Calculated properties

[r²SCAN+rVV10] ZrSbAs [#12]: volume = 22.2 Å³ per atom
[r²SCAN] La3Pt2Al9 [#71]: resistivity times mean free path along worst axis = 36.1 ×10⁻¹⁶ Ω m²